First-principles data

PdSi2 [Fm-3m] | PET-OMAD-S (machine-learned potential) | shear modulus (Hill average): 5.50 GPa | Young's modulus (Hill average): 16.29 GPa | elastic constant C11: 146.9 GPa | elastic constant C12: 128.1 GPa | elastic constant C44: 3.78 GPa | Poisson's ratio (Hill average): 0.480